We ran PET-OMat-S (machine-learned potential) on AuMnHf2 (P4/mmm, no. 123) (on the lattice of Hf2MoAu) and found that its lowest optical phonon frequency at Γ (imaginary shown as negative) is 70.91 1/cm.